{"compound": "Au1 Cl1 Cs4 H2", "space_group": "P2/m, no. 10", "method": "HSE", "calculated band gap [eV]": 2.89}
{"compound": "Br4 H2 Tb1 Tm1", "space_group": "P-6m2, no. 187", "method": "r2SCAN+rVV10", "electron mass (in the ab plane) [m_e]": 1.8, "electron mass (along c) [m_e]": 1.1}
{"compound": "Ca1 Pt2 Sc1 Ti1", "space_group": "I-4m2, no. 119", "method": "r²SCAN", "interband ε2 (0.5 eV)": 63, "interband ε2 (0.75 eV)": 38, "interband ε2 (1 eV)": 21, "interband ε2 (1.25 eV)": 16, "interband ε2 (1.5 eV)": 14, "interband ε2 (2 eV)": 15}
{"compound": "Gd2 Li1 N8 Na1 Si4", "space_group": "Pca2₁, no. 29", "method": "r2SCAN+U ΔSCF, scaled to measurement", "estimated energy of Ce³⁺'s lowest 4f-5d absorption [eV]": 2.66}